Simulation summary

KGaSn2Se6 (space group P1) was studied in r2SCAN+rVV10, where its calculated band gap equals 1.46 eV.